First-principles data

Compound & Space group & Case & Functional & Remark & Result \\
\hline
MnAsSe4 & C2/m & - & r2SCAN+rVV10 & - & highest phonon frequency 297 cm-1; mean phonon frequency 155 cm-1; Debye temperature of the mean phonon frequency 298 K; widest phonon gap 0 cm-1; zero point energy 28.9 meV/atom; isochoric specific heat at 298 K 0.318 J/(g K) \\
La2TiO5 & Pnma & electron carriers & HSE06 + SOC & - & highest power factor over relaxation time (300 K) 9.4 ×10¹⁰ W/(m K² s); highest power factor over relaxation time (600 K) 16 ×10¹⁰ W/(m K² s); highest power factor over relaxation time (900 K) 22 ×10¹⁰ W/(m K² s) \\
alpha-TiCr2 & - & - & optB86b-vdW & - & lowest optical phonon at the zone centre (negative if imaginary) 228.7 cm⁻¹ \\
CaAg3Ga2 & Cmmm & -1% biaxial strain in the (001) plane & DFT-HSE06 & without LO-TO splitting & highest zone-center phonon 226 cm⁻¹ \\